Formula, Space group, System, Functional, Remark, γ_surf [J/m2]
rock salt YP(111) surface, Fm-3m, "top layer half a plane of P, then Y", r2SCAN, -, 2.0
CaLi4As2(0001) surface, R-3m, -, r²SCAN+rVV10, -, 0.6
Fe2F9, R32, (0001) surface, r²SCAN+U, -, 0.2
Y2Pd6B, R-3m, "(0001) surface, 18.5 Å film", optB88-vdW, doubtful: it includes the strain energy of another functional's geometry, 1.5
RuV2B2(100) surface, P4/mbm, -, r2SCAN, -, 3.2
Mo2Sr5N7(001) surface, P-1, "top layer Mo, then N", r2SCAN, -, 1.3
AuCsC2(110) surface, P4/mmm, 6.7 Å thick, optB88-vdW, doubtful: it includes the strain energy of another functional's geometry, 0.2
InSbSe, Pm, (010) surface, r²SCAN+rVV10, perhaps lowered by a distortion, 0.7
Sc3Rh4Zn, R-3m, "(10-11) surface, ending in half a plane of Zn over Rh", r2SCAN, -, 2.0
In3Au(001) surface, Pmmn, 18.1 Å thick, PET-OMat-S (machine-learned potential), -, 0.3
B11 TiAg, P4/nmm, "(101) surface, ending in Ag over Ti", r2SCAN, -, 1.8
GeO2(010) surface, Pna21, "top layer O, then Ge, O and O", r2SCAN, -, 1.6
α-Nb2C(011) surface, Pnma, -, r2SCAN, -, 2.7
CaFeSnP3O12(11-20) surface, R3c, -, r²SCAN+U, -, 1.4
MgYAu2, P4/mmm, "(110) surface, 7.2 Å film", LDA, doubtful: it includes the strain energy of another functional's geometry, 1.0
Be2SbI, I-42d, (112) surface, r²SCAN+rVV10, -, 0.5